DFT results

r2SCAN predicts that the (10-10) surface of Ca2PdGe3 (space group P6/mmm) (ending in half a plane of Ca over 2 Ge) has a work function of 2.4 eV.
r2SCAN gives the (001) SnNiTe surface (space group Pmn2$_1$) (top layer Te, then Sn) a work function of 4.7 eV.
vdW-DF-cx predicts that the (110) AlAgLa$_4$ surface (space group P4/mmm) (10.9 Å thin film) has a work function of 2.5 eV.
r2SCAN+rVV10 gives the (01$\bar{1}$5) PtNiF$_2$ surface (space group R$\bar{3}$m) (top layer Pt, then F) a work function of 5.1 eV.
r2SCAN predicts that the (310) AlAg$_2$Zr$_2$ surface (space group P4/mbm) has a work function of 4.1 eV.
r2SCAN gives the (101) WPuC$_2$ surface (space group Pnma) (top layer Pu, then C) a work function of 2.2 eV.
PBEsol predicts that the (010) Mo$_2$W$_3$V$_3$ surface (space group Immm) (8.7 Å thin film) has a work function of 4.8 eV.
r2SCAN predicts that the (2$\bar{1}$$\bar{1}$2) Ta$_6$CN surface (space group P$\bar{3}$1c) has a work function of 4.4 eV.
r2SCAN+rVV10 gives the (111) surface of Pt2ZnAl (space group P4/mmm) a work function of 5.0 eV.
r2SCAN predicts that the (111) surface of Ca2HoZn3 (space group P4/mmm) has a work function of 3.1 eV.
LDA gives a 2D slab of HgSnSe$_2$ (space group R3m) (N = 3 layers) (remark: doubtful) a work function of 4.6 eV.
r2SCAN gives the (11$\bar{2}$6) Be$_3$Ta surface (space group R$\bar{3}$m) a work function of 4.4 eV.
r2SCAN predicts that the (10$\bar{1}$0) Ta$_5$S$_8$ surface (space group P6$_3$/mmc) (top layer a half layer of Ta, then 2 S) has a work function of 4.1 eV.
r2SCAN gives the (11$\bar{2}$1) ZnMgLa surface (space group P$\bar{6}$2m) (top layer 2 Zn, then 2 La) a work function of 3.1 eV.
r2SCAN gives the (10$\bar{1}$3) RhNi$_2$Mn$_3$ surface (space group P$\bar{3}$m1) a work function of 4.2 eV.
r2SCAN gives the (010) CuMg$_3$Ca surface (space group Cmmm) a work function of 2.8 eV.
r2SCAN gives the (213) tetragonal Heusler FeRh$_2$Sb surface a work function of 4.3 eV.
PBEsol predicts that the (110) surface of AgCu4Zn5 (space group P4/mmm) (8.1 Å film) has a work function of 4.6 eV.
r2SCAN gives the (10$\bar{1}$2) Sc$_3$As$_2$S surface (space group P$\bar{3}$m1) a work function of 3.4 eV.
r2SCAN predicts that the (101) Al$_2$Fe$_5$Si surface (space group I4/mmm) (top layer a half layer of Fe, then Al, Fe and Fe) has a work function of 4.4 eV.
r2SCAN predicts that the (01$\bar{1}$2) Al$_8$NbHf$_3$ surface (space group R3m) (top layer 6 Al, then HfNb) has a work function of 4.1 eV.
r2SCAN+rVV10 predicts that the (201) HgRh$_2$Gd$_2$ surface (space group P4/mbm) has a work function of 3.4 eV.
r2SCAN+rVV10 gives the (001) orthorhombic perovskite calcium ruthenium trioxide surface (7.9 Å thin film) a work function of 4.2 eV.
LDA predicts that the (11-20) surface of NiPt (space group P3m1) (6.7 Å film) has a work function of 5.0 eV.
r2SCAN predicts that the (010) surface of Cu2CdSnSe3S (space group Cm) (ending in CdSnSeS over Cu2Se2) has a work function of 5.2 eV.
r2SCAN gives the (0001) Al$_3$RuZr$_2$ surface (space group P6$_3$/mmc) (top layer 3 Al, then Zr) a work function of 4.7 eV.
r2SCAN gives the (11$\bar{2}$0) WC-type zirconium monotelluride surface (top layer a half layer of ZrTe, then ZrTe) a work function of 3.8 eV.
r2SCAN predicts that the (001) surface of NiCuAl (space group Cmcm) (9.5 Å film) has a work function of 4.8 eV.
r2SCAN predicts that the (110) AuCu3-type Sn$_3$Y surface (top layer YSn, then 2 Sn) has a work function of 3.6 eV.
r2SCAN gives the (110) Al$_8$Fe$_4$Ca surface (space group I4/mmm) (top layer CaFe$_2$, then 2 Al) a work function of 3.1 eV.
PBEsol gives the (11$\bar{2}$0) PtBa$_2$ surface (space group R$\bar{3}$m) (6.8 Å thin film) a work function of 2.4 eV.
r2SCAN+rVV10 gives the (100) Rh$_4$KAs$_{12}$ surface (space group Im$\bar{3}$) a work function of 4.7 eV.